Computed values

cubic Ta-Zn compound Ta₃Zn [Pm3̄n, no. 223]
functional: r2SCAN
unit cell volume: 136.1 Å³
number of formula units Z: 2

trigonal LiCuInGaO₄ [P3m1, no. 156]
functional: PBE+D3
unit cell volume: 100.8 Å³
number of atoms in the cell: 8

Ga4P3Sb [Amm2]
functional: optPBE-vdW
unit cell volume: 372.5 Å³
number of formula units Z: 2

HP-Bi2O3 [P31c]
functional: PBEsol
unit cell volume: 306.5 Å³
number of atoms in the cell: 20

tetragonal barium strontium sulfide (BaSrS₂) [P4/nmm, no. 129]
functional: r2SCAN+rVV10
unit cell volume: 240.5 Å³
number of formula units Z: 2
volume per atom: 30.06 Å³

tetragonal lithium strontium cobalt phosphide (Li₃SrCo₂P₃) [P4mm, no. 99]
functional: r2SCAN
unit cell volume (Z = 1): 135.5 Å³

tetragonal In-Hf-Zn compound InHfZn [I4mm, no. 107]
functional: PBEsol
unit cell volume (Z = 2): 113.3 Å³
volume per atom: 18.89 Å³

hexagonal potassium zinc phosphide (KZnP) [P6₃/mmc, no. 194]
functional: LDA
unit cell volume (Z = 2): 136.2 Å³
volume per atom: 22.69 Å³

orthorhombic Ca-Mg-Bi compound CaMg₂Bi₂ [Fmmm, no. 69]
functional: PBEsol
unit cell volume: 579.1 Å³
number of atoms in the cell: 20

orthorhombic scandium indium zirconium nitride (ScInZr₂N₄) [Cmmm, no. 65]
functional: optB88-vdW
unit cell volume: 195.1 Å³
number of formula units Z: 2
volume per atom: 12.19 Å³

rhombohedral bismuth scandium oxide (BiSc₃O₆) [R3̄, no. 148]
functional: r2SCAN
unit cell volume (hexagonal axes, Z = 3): 414.3 Å³

hexagonal molybdenum zirconium nitride (MoZrN₂) [P6̄m2, no. 187]
functional: LDA
unit cell volume: 42.13 Å³
number of formula units Z: 1

trigonal LaSc₂NO₂ [P3̄m1, no. 164]
functional: LDA
unit cell volume (6 atoms): 73.61 Å³

rhombohedral BaTiO3 [R3m]
functional: PBE
unit cell volume (hexagonal axes): 200.8 Å³
number of atoms in the cell: 15

cubic rhodium telluride (RhTe₂) [Pa3̄, no. 205]
functional: r2SCAN+rVV10
unit cell volume (12 atoms): 271.0 Å³
volume per atom: 22.58 Å³

triclinic In₂GaAlSb₃As [P1, no. 1]
functional: r2SCAN-L
unit cell volume (8 atoms): 242.9 Å³

tetragonal gold bismuth oxide (AuBiO₂) [P4mm, no. 99]
functional: PBE+D3(BJ)
unit cell volume (4 atoms): 61.94 Å³

monoclinic Sn₂GeS₄ [Cm, no. 8]
functional: r2SCAN+rVV10
unit cell volume (14 atoms): 375.2 Å³

rhombohedral TiNbCN [R3m, no. 160]
functional: PBE
unit cell volume (hexagonal axes, 12 atoms): 125.9 Å³

tetragonal chromium vanadium oxide (CrVO₄) [P4₁, no. 76]
functional: r2SCAN+U
unit cell volume: 239.8 Å³
number of atoms in the cell: 24

cubic rubidium sodium arsenide (RbNa₂As) [Fm3̄m, no. 225]
functional: HSE06
unit cell volume: 425.7 Å³
number of formula units Z: 4

monoclinic yttrium scandium indium oxide (Y₃ScIn₄O₁₂) [Pm, no. 6]
functional: PBEsol
unit cell volume: 252.4 Å³
number of atoms in the cell: 20

cubic NbN
functional: r2SCAN
unit cell volume: 85.76 Å³
number of formula units Z: 4

La2Mg4FePt [Amm2]
functional: r2SCAN
unit cell volume (16 atoms): 378.2 Å³

monoclinic silver cadmium iodide (AgCdI₃) [Cc, no. 9]
functional: HSE06
unit cell volume: 831.8 Å³
number of atoms in the cell: 20
volume per atom: 41.59 Å³

monoclinic LiSrBO₃ [P2₁/c, no. 14]
functional: r2SCAN
unit cell volume: 280.8 Å³
number of atoms in the cell: 24

tetragonal bismuth aluminum oxide (BiAlO₄) [I4₁md, no. 109]
functional: r2SCAN
unit cell volume (Z = 4): 269.8 Å³

monoclinic hafnium zirconium titanium selenide (HfZrTiSe₆) [Cm, no. 8]
functional: r2SCAN+D3(BJ)
unit cell volume: 436.9 Å³
number of formula units Z: 2
volume per atom: 24.27 Å³

triclinic C₁₆H₁₃NO₃ [P1̄, no. 2]
functional: r2SCAN+rVV10
unit cell volume (66 atoms): 588.7 Å³

rhombohedral palladium nickel germanide (PdNiGe₄) [R3̄m, no. 166]
functional: WC
unit cell volume (hexagonal axes): 303.8 Å³
number of formula units Z: 3

cubic GaN
functional: MACE-MPA-0 (machine-learned potential)
unit cell volume (8 atoms): 93.44 Å³
volume per atom: 11.68 Å³

MgSc2Co [P4/mmm]
functional: mBEEF
unit cell volume: 79.85 Å³
number of formula units Z: 1